Computed values

[PBEsol, quasi-harmonic to first order] rhombohedral Pr₂MgAu₄Hg₂ (space group R-3m): mean linear thermal expansion at 300 K by PBEsol = 15.4 10⁻⁶/K, mean linear thermal expansion from 300 to 1000 K by PBEsol = 15.8 10⁻⁶/K, mean Grüneisen parameter at 300 K by PBEsol = 2.24, thermal pressure coefficient at 300 K by PBEsol = 4.14 MPa/K